{"compound": "CoMo6Ti", "space_group": "No. 12", "system": "V(Mo)^0 center (next to 2 Co, 10 Mo and 2 Ti), 24-atom supercell", "method": "DFT-PBEsol", "density of states N(E) averaged over approximately EF ± 0.4 eV [states/eV per atom]": 0.977, "spin polarization near the Fermi level [%]": -0.65, "net magnetic moment of the simulation cell (spin only) [μB]": 3.929, "largest atomic spin magnetic moment [μB]": 1.294}